DFT results

At the r²SCAN+rVV10 level, Br1 Cl3 Nb1 (C2/m) shows a B/G of 1.94, a compressional wave velocity of 2.93 km s⁻¹, a transverse acoustic velocity of 1.62 km s⁻¹, a mean acoustic wave velocity of 1.81 km s⁻¹, a Debye temperature of 182 K and a theoretical minimum κL of 0.39 W m⁻¹ K⁻¹.

According to r2SCAN, Hf4 In5 Mn2 (P2/m) has a mean atoms-in-molecules (AIM) basin volume for Hf of 16.8 Å³, a mean atoms-in-molecules (AIM) basin volume for Mn of 17.2 Å³ and a mean atoms-in-molecules (AIM) basin volume for In of 25.0 Å³.

At the r²SCAN+rVV10 level, Ag1 As2 Na5 (P6₃/mmc) shows a number of electrons in occupied 4d states per Ag atom of 9.8, a silver 4d band centre (filled states only, valence band top at zero) of -4.68 eV, a number of electrons in occupied 4s states per As atom of 1.7, an arsenic 4s band centre (filled states only, valence band top at zero) of -9.79 eV, a number of electrons in occupied 4p states per As atom of 4.6 and an arsenic 4p band centre (filled states only, valence band top at zero) of -1.34 eV.

At the r2SCAN level, Al1 N1 (+1% uniaxial strain along [0001], other dimensions held) shows an average distance from each atom to its closest neighbor of 1.893 Å, a shortest N–neighbor distance in the first coordination shell of 1.893 Å and a maximum first-shell bond length around nitrogen of 1.910 Å.